Calculated properties

Task: estimate the DFT (r2SCAN) result for LiTi2O4 spinel (metal: Li).
Answer: reduction potential vs. Li 1.26 V, Li capacity of the first reduction step 161 mAh/g, oxidative stability limit versus lithium 1.75 V and Li capacity of the first oxidation step 161 mAh/g